DFT results

formula; symmetry; method; result
KZn4(BO3)3; P2/c; DFT-r2SCAN; conventional cell volume (Z = 2) 429.8 Å³
silver chloride; P63mc; PET-MAD-S 1.6+D3(BJ) (machine-learned potential); "unit cell volume 105.4 Å³; number of atoms in the cell 4; volume per atom 26.34 Å³"
NaSr4Fe10As10; I4/m; DFT-PBE; "unit cell volume 909.5 Å³; number of atoms in the cell 50"
Zr2Mn3Co3Ir2; R3m; DFT-r2SCAN; "volume of the conventional unit cell (hexagonal axes) 439.2 Å³; number of formula units Z 3"
La4Zn2O; I4/mmm; DFT-r2SCAN; unit cell volume (Z = 2) 377.4 Å³
HfTi2N; C2221; DFT-r2SCAN; "unit cell volume 239.4 Å³; number of formula units Z 4"
SrMg2N2; P-3m1; HSE06+D3; "volume of the unit cell (5 atoms) 68.20 Å³; volume per atom 13.64 Å³"
Ta2CrMn; Fm-3m; DFT-r2SCAN; unit cell volume (16 atoms) 230.7 Å³
SrPb2Ir3O11; Pn-3; DFT-r2SCAN; cell volume (68 atoms) 872.4 Å³
fluorine; I4/mmm; rVV10; unit-cell volume (2 atoms) 21.84 Å³
TiCO3; P-1; r2SCAN+U+rVV10; "unit cell volume (80 atoms) 915.2 Å³; volume per atom 11.44 Å³"
MAX-phase Ti2GeC; -; r2SCAN+SOC; "unit cell volume 106.4 Å³; number of formula units Z 2"